Compound  Symmetry  Theory  Result
FeZr₂  Pnma, No. 62  DFT (r2SCAN)  ΔE_hull 150 meV per atom; cohesive energy (E_coh) 5.30 eV atom⁻¹; density of states at the Fermi level 0.87 per eV per atom; band-structure Sommerfeld coefficient γ_band 6.12 mJ/(mol K²); D_calc 6.92 g/cm3
Co₄TaHf  F4̄3m, No. 216  DFT (r2SCAN)  ΔE_hull 78 meV per atom; cohesive energy (E_coh) 5.69 eV atom⁻¹; density of states at the Fermi level 0.80 per eV per atom; band-structure Sommerfeld coefficient γ_band 11.34 mJ/(mol K²); D_calc 12.48 g/cm3; E_form (SOC) -0.157 eV atom⁻¹